Computed values

We ran r²SCAN on PtAg₂Au₆ [No. 12] and found that its conventional cell volume is 312.3 Å³ and its number of atoms in the cell is 18.

When Sc₂AlGe₂ [No. 127] is calculated with r²SCAN, the volume of the unit cell is 181.6 Å³ and the number of atoms in the cell is 10.

We ran PET-MAD-S 1.6 (machine-learned potential) on ScInPo₂ [No. 164] and found that its unit-cell volume is 135.0 Å³ and its number of formula units Z is 1.

When Mn3SeS2 [Immm] is calculated with HSE, the unit-cell volume is 222.2 Å³ and the number of atoms in the cell is 12.

When In₂GaAsSb₂ [No. 44] is calculated with GGA-PBEsol, the volume of the unit cell is 363.4 Å³ and the number of atoms in the cell is 12.

When Pa₁₅SbN₁₆ [No. 229] is calculated with GGA-PBEsol, the unit-cell volume (Z = 2) is 951.0 Å³.

We ran r²SCAN on CsSrCl₃ (cesium strontium chloride) [No. 74] and found that its unit cell volume is 714.6 Å³, its number of formula units Z is 4 and its volume per atom is 35.73 Å³.

We ran optPBE-vdW on Sc₆Bi₂SbSe₃ [No. 12] and found that its cell volume V is 569.6 Å³ and its number of atoms in the cell is 24.

We ran MACE-MPA-0 (machine-learned potential) on ScTlSeTe [No. 160] and found that its conventional cell volume (hexagonal axes, Z = 3) is 352.2 Å³.

When Na2GaVF8 [Cmmm] is calculated with r2SCAN+U, the volume of the unit cell is 302.4 Å³ and the number of atoms in the cell is 24.

We ran r²SCAN on In2SbAlN4 [I-4] and found that its conventional cell volume is 237.7 Å³ and its number of formula units Z is 2.

We ran r2SCANh on PbF₂ (lead difluoride) [No. 129] and found that its conventional cell volume is 93.12 Å³ and its number of atoms in the cell is 6.

When KMnO₂ [No. 122] is calculated with GGA-PBE, the volume of the conventional unit cell is 241.3 Å³ and the number of atoms in the cell is 16.

We ran r²SCAN on SrZnHgAl₂ [No. 63] and found that its volume of the unit cell (Z = 4) is 436.4 Å³.

We ran SevenNet-0 (machine-learned potential) on Na2ZnGeS3Te [Cm] and found that its volume of the conventional unit cell (Z = 2) is 397.4 Å³.

We ran MACE-MPA-0 (machine-learned potential) on Ga₂AlSb₃ [No. 119] and found that its volume of the unit cell (Z = 2) is 357.8 Å³.